DFT-r2SCAN run on Ca2FePt3Si4 (P-4m2) finished: DOS at E_F with SOC = 0.38 per eV per atom, atomisation energy per atom including spin-orbit effects = 5.14 eV per atom
DFT-r2SCAN run on Ca2Ni3Sn2 (Pmma) finished: colour parameter L* = 78, redness (a*) = -3, b* value = 5, C*_ab = 6
DFT-HSE06 run on Ba2CdSeO6 (Fm-3m) (remark: without LO-TO splitting) finished: highest-frequency Γ mode without LO–TO splitting = 730 cm-1
DFT-HSE06 run on monoclinic Cu2SiS3 (Cc), Cu vacancy, site 4a at 0 0.09 0 finished: (0/−) CTL above the VBM = 0.13 eV, (0/−) CTL below the CBM = 2.33 eV
DFT-HSE06 run on InGeSe (R-3m) finished: calculated E_gap = 0.75 eV
DFT-r2SCAN run on Zr2Cr4Si5 (Ibam) finished: Fermi-level DOS projected onto Zr 4d orbitals (per eV per Zr atom) = 0.60, Fermi-level DOS projected onto Cr 3d orbitals (per eV per Cr atom) = 0.79, Fermi-level DOS projected onto Si 3p orbitals (per eV per Si atom) = 0.098
r²SCAN+rVV10 run on MoTe2(0001) (P6_3/mmc) with a C(100) (Fd-3m) overlayer finished: shortest interatomic distance across the interface = 2.35 Å
DFT-r2SCAN run on Sr2AgZn (P4/mmm) finished: ω_p = 5.04 eV, square root of the mean-square Fermi velocity = 5.86 ×10⁵ m/s, ρλ = 12.7 ×10⁻¹⁶ Ω m², lowest free-carrier plasma energy = 4.92 eV, largest principal plasma frequency = 5.28 eV, ρλ along the most favorable axis = 12.5 ×10⁻¹⁶ Ω m²
DD-RSH-CAM with spin-orbit coupling run on CaIrO3-type magnesium metagermanate finished: calculated energy by which the lowest direct gap exceeds the band gap with the DD-RSH-CAM functional = 0.03 eV
DFT-r2SCAN run on CaCuMg14O16 (Pmmm) finished: modulus of rigidity (G) = 119 GPa, Young's modulus of elasticity = 287 GPa, Poisson's ratio ν = 0.20, D_calc = 3.77 g/cm³, K = 161 GPa, universal anisotropy index A^U = 0.19
r²SCAN+rVV10 shifted to the HSE06 gap run on Ba2SrB2S6 (C2/m) finished: zero-frequency electronic refractive index = 2.13, ε_∞ = 4.55, refractive index at 589 nm = 2.22, static electronic birefringence = 0.245, refractive-index anisotropy at 589 nm = 0.291, Abbe number (ν_d) = 18
DFT-HSE06 run on amorphous zirconium-oxygen (33.3 at.% Zr and 66.7 at.% O), interstitial Al atom (Al_i) (remark: this method failed its lab check; a learned potential made the glass; the carrier often lies away from the defect) finished: site-to-site standard deviation of the ε(+3/+2) transition level relative to the valence band maximum = 0.20 eV